[r²SCAN] VRh₆Ga in P4/mmm: unscreened plasma frequency = 4.76 eV, root-mean-square Fermi velocity = 3.98 ×10⁵ m/s, ρ0λ product = 9.75 ×10⁻¹⁶ Ω m², lowest Drude plasma frequency = 3.90 eV, maximum plasma frequency = 5.13 eV, ρ × λ (best axis) = 8.46 ×10⁻¹⁶ Ω m²
[r²SCAN] Ti₂FeRu₂Rh₃B₂ in Pbam: unscreened plasma frequency = 2.23 eV, root-mean-square Fermi velocity = 2.88 ×10⁵ m/s, ρ0λ product = 31.0 ×10⁻¹⁶ Ω m², lowest Drude plasma frequency = 1.44 eV, maximum plasma frequency = 3.22 eV, ρ × λ (best axis) = 16.1 ×10⁻¹⁶ Ω m²
[r²SCAN] AgAuIn in P4/nmm: unscreened plasma frequency = 8.10 eV, root-mean-square Fermi velocity = 12.5 ×10⁵ m/s, ρ0λ product = 9.70 ×10⁻¹⁶ Ω m², lowest Drude plasma frequency = 6.80 eV, maximum plasma frequency = 8.68 eV, ρ × λ (best axis) = 8.52 ×10⁻¹⁶ Ω m²
[r²SCAN] Y₃Ir₈Cu in R3m: unscreened plasma frequency = 3.11 eV, root-mean-square Fermi velocity = 2.78 ×10⁵ m/s, ρ0λ product = 15.1 ×10⁻¹⁶ Ω m², lowest Drude plasma frequency = 2.89 eV, maximum plasma frequency = 3.21 eV, ρ × λ (best axis) = 14.3 ×10⁻¹⁶ Ω m²
[r²SCAN] La2AgZn3Al4 in P-4m2: unscreened plasma frequency = 4.51 eV, root-mean-square Fermi velocity = 6.83 ×10⁵ m/s, ρ0λ product = 16.9 ×10⁻¹⁶ Ω m², lowest Drude plasma frequency = 4.01 eV, maximum plasma frequency = 4.73 eV, ρ × λ (best axis) = 15.5 ×10⁻¹⁶ Ω m²
[r²SCAN] La₈CuAg₂ in C2/m: unscreened plasma frequency = 2.36 eV, root-mean-square Fermi velocity = 2.71 ×10⁵ m/s, ρ0λ product = 25.6 ×10⁻¹⁶ Ω m², lowest Drude plasma frequency = 2.15 eV, maximum plasma frequency = 2.65 eV, ρ × λ (best axis) = 21.3 ×10⁻¹⁶ Ω m²
[r²SCAN] ordered Mg₀.₅Zn₂.₅Ga in Immm: unscreened plasma frequency = 6.84 eV, root-mean-square Fermi velocity = 10.5 ×10⁵ m/s, ρ0λ product = 11.6 ×10⁻¹⁶ Ω m², lowest Drude plasma frequency = 6.30 eV, maximum plasma frequency = 7.57 eV, ρ × λ (best axis) = 9.73 ×10⁻¹⁶ Ω m²
[r2SCAN+rVV10] InNb3Te3 in P21/m: unscreened plasma frequency = 1.40 eV, root-mean-square Fermi velocity = 2.27 ×10⁵ m/s, ρ0λ product = 63.3 ×10⁻¹⁶ Ω m², lowest Drude plasma frequency = 0.94 eV, maximum plasma frequency = 1.87 eV, ρ × λ (best axis) = 38.2 ×10⁻¹⁶ Ω m²
[r2SCAN+rVV10] La3Te2S2 in C2/m: unscreened plasma frequency = 2.13 eV, root-mean-square Fermi velocity = 3.74 ×10⁵ m/s, ρ0λ product = 42.4 ×10⁻¹⁶ Ω m², lowest Drude plasma frequency = 1.60 eV, maximum plasma frequency = 2.59 eV, ρ × λ (best axis) = 30.3 ×10⁻¹⁶ Ω m²
[r²SCAN] NiRhAl₂ in P4/mmm: unscreened plasma frequency = 5.34 eV, root-mean-square Fermi velocity = 5.97 ×10⁵ m/s, ρ0λ product = 11.1 ×10⁻¹⁶ Ω m², lowest Drude plasma frequency = 5.02 eV, maximum plasma frequency = 5.50 eV, ρ × λ (best axis) = 10.2 ×10⁻¹⁶ Ω m²
[r²SCAN] Ag₄GaSn in Imma: unscreened plasma frequency = 5.38 eV, root-mean-square Fermi velocity = 8.34 ×10⁵ m/s, ρ0λ product = 15.5 ×10⁻¹⁶ Ω m², lowest Drude plasma frequency = 4.46 eV, maximum plasma frequency = 6.62 eV, ρ × λ (best axis) = 11.1 ×10⁻¹⁶ Ω m²
[r2SCAN+rVV10] Ba6Sb2I3Cl in C2/m: unscreened plasma frequency = 2.59 eV, root-mean-square Fermi velocity = 5.22 ×10⁵ m/s, ρ0λ product = 40.0 ×10⁻¹⁶ Ω m², lowest Drude plasma frequency = 2.40 eV, maximum plasma frequency = 2.69 eV, ρ × λ (best axis) = 37.5 ×10⁻¹⁶ Ω m²